Simulation summary

Cu3 In2 Pd1 Zr2 (#115); r2SCAN meta-GGA; shear modulus 50.9 GPa; Young's modulus 136 GPa; Poisson ratio 0.33; density 8.81 g/cm³; hydrostatic bulk modulus 135 GPa; universal anisotropy index 1.7
atacamite-type Cd<sub>2</sub>(OH)<sub>3</sub>Cl; r2SCAN meta-GGA; shear modulus 14.7 GPa; Young's modulus 38.8 GPa; Poisson ratio 0.32; density 4.10 g/cm³; hydrostatic bulk modulus 36.0 GPa; universal anisotropy index 0.60
Mo1 Nb3 Ta6 (#11); r2SCAN meta-GGA; shear modulus 57.3 GPa; Young's modulus 157 GPa; Poisson ratio 0.37; density 13.6 g/cm³; hydrostatic bulk modulus 199 GPa; universal anisotropy index 0.07
TiSn7O16 (Immm); r2SCAN meta-GGA; shear modulus 100 GPa; Young's modulus 259 GPa; Poisson ratio 0.29; density 6.61 g/cm³; hydrostatic bulk modulus 206 GPa; universal anisotropy index 1.6
Bi6 Ca1 La1 (#123); r2SCAN+rVV10; shear modulus 12.7 GPa; Young's modulus 35.4 GPa; Poisson ratio 0.39; density 9.75 g/cm³; hydrostatic bulk modulus 55.1 GPa; universal anisotropy index 1.9
sodalite-type Li<sub>4</sub>Be<sub>3</sub>(AsO<sub>4</sub>)<sub>3</sub>Cl; r2SCAN meta-GGA; shear modulus 39.1 GPa; Young's modulus 98.0 GPa; Poisson ratio 0.25; density 3.03 g/cm³; hydrostatic bulk modulus 66.2 GPa; universal anisotropy index 0.35
Sc4Pt2Cu (R-3m); r2SCAN meta-GGA; shear modulus 34.3 GPa; Young's modulus 93.3 GPa; Poisson ratio 0.36; density 7.79 g/cm³; hydrostatic bulk modulus 111 GPa; universal anisotropy index 0.19
Ge1 La4 Se1 Te2 (#10); r2SCAN+rVV10; shear modulus 34.5 GPa; Young's modulus 87.4 GPa; Poisson ratio 0.27; density 6.31 g/cm³; hydrostatic bulk modulus 62.8 GPa; universal anisotropy index 2.0
Cu1 Rb2 Sb1 (#63); r2SCAN+rVV10; shear modulus 7 GPa; Young's modulus 19 GPa
S2 Se1 Te3 Y6 (#12); r2SCAN+rVV10; shear modulus 39.4 GPa; Young's modulus 101 GPa; Poisson ratio 0.29; density 5.80 g/cm³; hydrostatic bulk modulus 78.7 GPa; universal anisotropy index 2.2
Be1 Fe5 Ni3 Sc12 Ti3 (#160); r2SCAN meta-GGA; shear modulus 39 GPa; Young's modulus 101 GPa
Bi1 Pt3 Sn2 (#63); r2SCAN meta-GGA; shear modulus 40.7 GPa; Young's modulus 111 GPa; Poisson ratio 0.36; density 13.5 g/cm³; hydrostatic bulk modulus 132 GPa; universal anisotropy index 0.87
Ca1 Mn1 N2 (#14); r2SCAN meta-GGA; shear modulus 27 GPa; Young's modulus 72 GPa
As2 Cr3 Fe3 Si1 (#189); r2SCAN meta-GGA; shear modulus 70.5 GPa; Young's modulus 177 GPa; Poisson ratio 0.26; density 6.99 g/cm³; hydrostatic bulk modulus 118 GPa; universal anisotropy index 0.47
Fe3 Ge2 (#187); r2SCAN meta-GGA; shear modulus 54 GPa
Fe5 Mn1 Zr6 (#71); r2SCAN meta-GGA; shear modulus 41.2 GPa; Young's modulus 109 GPa; Poisson ratio 0.32; density 7.15 g/cm³; hydrostatic bulk modulus 101 GPa; universal anisotropy index 0.33